{"compound": "Sb₄₈Te₃₅Se₁₇ glass (at.%)", "method": "r2SCAN+rVV10", "remark": "a learned potential made the glass", "vibrational entropy at room temperature [k_B per atom]": 5.89, "zero-point energy [meV per atom]": 18.1}
{"compound": "amorphous H35C27B20N18 at 2.820 g/cm³", "method": "r2SCAN+rVV10", "remark": "a learned potential made the glass; the glass is under strong stress", "vibrational entropy at room temperature [k_B per atom]": 0.439, "zero-point energy [meV per atom]": 225}
{"compound": "amorphous Si70Al24B6 oxynitride with 68% N", "method": "r2SCAN+rVV10", "remark": "a learned potential made the glass", "vibrational entropy at room temperature [k_B per atom]": 1.32, "zero-point energy [meV per atom]": 108}
{"compound": "amorphous Si53C47 at 2.259 g/cm³", "method": "r2SCAN+rVV10", "remark": "a learned potential made the glass", "vibrational entropy at room temperature [k_B per atom]": 1.50, "zero-point energy [meV per atom]": 91.9}
{"compound": "In₂O₃–Ga₂O₃–SnO₂ glass (72.6 mol% In₂O₃, 16 mol% Ga₂O₃, 11.3 mol% SnO₂)", "method": "r2SCAN+rVV10", "remark": "a learned potential made the glass", "vibrational entropy at room temperature [k_B per atom]": 2.62, "zero-point energy [meV per atom]": 62.1}
{"compound": "(Ga₂O₃)₀.₆₁₃(ZnO)₀.₃₈₇ glass", "method": "r2SCAN+rVV10", "remark": "a learned potential made the glass", "vibrational entropy at room temperature [k_B per atom]": 2.43, "zero-point energy [meV per atom]": 68.7}
{"compound": "amorphous Hf77Ti23 oxide", "method": "r2SCAN+rVV10", "remark": "a learned potential made the glass", "vibrational entropy at room temperature [k_B per atom]": 2.35, "zero-point energy [meV per atom]": 69.4}
{"compound": "calcium boron silicon oxide glass (Ca₀.₃₈B₀.₃₇Si₀.₂₅O₁.₄₃₅)", "method": "r2SCAN+rVV10", "remark": "a learned potential made the glass", "vibrational entropy at room temperature [k_B per atom]": 1.94, "zero-point energy [meV per atom]": 98.7}